Computed values

Task: estimate the SCAN result for L12 AuCu3 (Pm-3m) (at a pressure of 8 GPa).
Answer: computed band gap 0.00 eV
In the lab, AuCu3 (Pm-3m) at ambient pressure shows a band gap of 0 eV (a metal, no gap).